We ran r²SCAN on AgGaSeS [Cc] and found that its max. EO coefficient rij is 4.42 pm/V, its maximum n³r is 83.6 pm/V and its maximum n³r/ε with ε along the applied field is 8.37 pm/V.
When Gd4Lu2Al9SiO23N [C2] is calculated with an estimate of Ce³⁺'s light (r2SCAN+U ΔSCF and a learned potential's force constants, scaled to measurement), the estimated Ce³⁺ 5d→4f emission energy is 1.73 eV.
When O vacancy in Ba4Ta2O9 [P63/m] (site 6h at 0.47 0.05 0.25, in the growth that favours it most) is calculated with r2SCAN with HSE06 band edges (remark: From another starting structure this defect rearranged the whole cell, so a lower form exists, its energies are upper limits, and its levels may be wrong), the formation energy E_f of the defect with charge +2 for a Fermi level at the top of the valence band is -6.17 eV, the formation energy E_f of the defect with charge +1 for a Fermi level at the top of the valence band is -2.99 eV, the formation energy E_f of the defect with charge 0 for a Fermi level at the top of the valence band is 0.79 eV, the formation energy E_f of the defect with charge -1 for a Fermi level at the top of the valence band is 5.97 eV and the formation energy E_f of the defect with charge -2 for a Fermi level at the top of the valence band is 11.90 eV.
We ran r²SCAN on the (110) face of CsPSSe2 [Immm] (film thickness 5.7 Å) and found that its γ_surf is 0.08 J m⁻².
We ran r2SCAN+rVV10 on KTlSnSe2 [C2/m] and found that its energy above hull (E_hull) is 52 meV per atom, its cohesive energy Ec is 3.15 eV atom⁻¹, its crystal density is 5.28 g/cm3 and its E_form (SOC) is -0.700 eV atom⁻¹.
We ran r2SCAN+U+rVV10 on CoF2·2H2O [P-1] and found that its formation energy per atom is -1.51 eV atom⁻¹.
When VRu3Si2 [P4/mmm] is calculated with r²SCAN, the formation energy per atom is -0.58 eV atom⁻¹.
We ran r2SCAN with spin–orbit coupling on electrons in B20 CoSi [P213] (remark: The undoped crystal's own electrons and holes change the coefficient by 10 μV/K or more up to 10²⁰ per cm³ at 300 K, up to 10²¹ at 600 K and up to 10²¹ at 900 K, and the second set's often at heavier doping and lower temperature too. Those values, of which some even have their sign reversed, hang on the overlap, and on giving electrons and holes the same relaxation time. HSE06 gives these bands no gap) and found that its thermoelectric power at 600 K and a carrier density of 1e+18 cm⁻³ is -7 μV K⁻¹, its thermoelectric power at 600 K and a carrier density of 1e+19 cm⁻³ is -8 μV K⁻¹, its thermoelectric power at 600 K and a carrier density of 1e+20 cm⁻³ is -16 μV K⁻¹ and its thermoelectric power at 600 K and a carrier density of 1e+21 cm⁻³ is -67 μV K⁻¹.
We ran MACE-MPA-0 (machine-learned potential) on Hf3Zr2TiGe3 [Amm2] and found that its aggregate shear-wave velocity VS is 2.616 km/s and its elastic Debye temperature θD is 326.2 K.
When the 119Sn Mössbauer spectrum of Mg4InSn [P4/mmm] is calculated with r²SCAN, the δIS (Sn, rel. to CaSnO3 or SnO2) is 1.82 mm/s, the quadrupole splitting (QS) at the Sn site is -0.10 mm/s, the electric field gradient Vzz at Sn is 1.17 ×10²¹ V/m² and the EFG asymmetry parameter η at the Sn site is 0.00.
We ran r2SCAN and r2SCAN+rVV10 on CuGaGeTe4 [I-4] and found that its low-frequency dielectric constant is 15.0.
We ran r²SCAN on CaPd8Al4 [I4/mmm] and found that its Drude plasma frequency is 4.44 eV, its square root of the mean-square Fermi velocity is 6.30 ×10⁵ m/s, its product of resistivity and mean free path is 16.4 ×10⁻¹⁶ Ω m², its lowest free-carrier plasma energy is 4.31 eV, its highest plasma frequency ωp in any direction is 4.69 eV and its ρλ product along the best axis is 13.9 ×10⁻¹⁶ Ω m².